[PET-OMat-S (machine-learned potential)] Cr₂La₂CSi₂ (I4/mmm, #139): cell volume V (14 atoms) = 267.8 Å³
[r²SCAN] PtBeF₆ (R-3, #148): cell volume V (hexagonal axes, 24 atoms) = 244.3 Å³
[PBEsol] Au₂CaBaSi₂ (Pmm2, #25): cell volume V = 145.5 Å³, number of formula units Z = 1, volume per atom = 24.24 Å³
[r²SCAN] In₄NAs₃ (P3m1, #156): cell volume V (8 atoms) = 200.3 Å³
[MACE-MPA-0 (machine-learned potential)] eta-Sn₄Au (Ccce, #68): cell volume V = 524.1 Å³, number of atoms in the cell = 20
[MACE-MPA-0 (machine-learned potential)] IrLaMgSi₂ (I-4m2, #119): cell volume V = 188.1 Å³, number of formula units Z = 2
[LDA] AlGa₂Bi₂Sb₅ (R3m, #160): cell volume V (hexagonal axes) = 983.3 Å³, number of atoms in the cell = 30, volume per atom = 32.78 Å³
[r²SCAN+rVV10] AuCuRb₂Cl₆ (I4/mmm, #139): cell volume V = 511.6 Å³, number of formula units Z = 2
[SevenNet-l3i5 (machine-learned potential)] Au (Im-3m): cell volume V = 36.59 Å³, number of atoms in the cell = 2, volume per atom = 18.29 Å³
[MACE-MPA-0 (machine-learned potential)] Ni₂Pd₄Ge₃ (Amm2, #38): cell volume V = 258.3 Å³, number of formula units Z = 2, volume per atom = 14.35 Å³
[PBE] Nb₃Zr₂N₅ (R-3m, #166): cell volume V (hexagonal axes, 30 atoms) = 338.9 Å³
[r²SCAN] Si₉Ge₃N₁₆ (P1, #1): cell volume V = 305.4 Å³, number of formula units Z = 1